## Ca$_{2}$SnS$_{4}$ (Fd-3m, #227)
r2SCAN+rVV10 results
formation energy per atom: -1.54 eV/atom

## Li$_{2}$Ti$_{3}$Pd$_{2}$AuIn$_{3}$ (I-4m2, #119)
r²SCAN results
formation energy per atom: -0.47 eV/atom

## Co(SO$_{4}$)$_{2}$ (P1, #1)
r2SCAN+U results
formation energy per atom: -1.20 eV/atom

## Cr3NAs (I4/mcm)
TM results
remark: doubtful: it includes the strain energy of another functional's geometry
formation energy per atom: -0.32 eV/atom

## FeCo3Sn4 (Im-3m)
OFR2 results
remark: doubtful: it includes the strain energy of another functional's geometry
formation energy per atom: 0.19 eV/atom

## K$_{2}$U$_{3}$Te$_{4}$O$_{18}$ (P-1, #2)
r²SCAN results
formation energy per atom: -2.25 eV/atom

## TcRu$_{3}$ (Pmm2, #25)
r²SCAN results
formation energy per atom: -0.06 eV/atom

## SiP (R-3m, #166)
r2SCAN+rVV10 results
formation energy per atom: -0.17 eV/atom
lab value: SiP (Cmc21): formation enthalpy = -62 kJ/mol, or -0.321 eV/atom (298 K, relative to white phosphorus)